GaCsH3 (P-1) / r2SCAN meta-GGA / average volume per atom: 19.8 Å^3/atom
RuCo3NbTa (P2/c), 2/2 SL / PET-OMat-S (machine-learned potential) / average volume per atom: 13.4 Å^3/atom
CaK4Br6 (R-3c) / r2SCAN+rVV10 / average volume per atom: 33.3 Å^3/atom
GaHI (Immm) / DFT (PBEsol) / average volume per atom: 28.6 Å^3/atom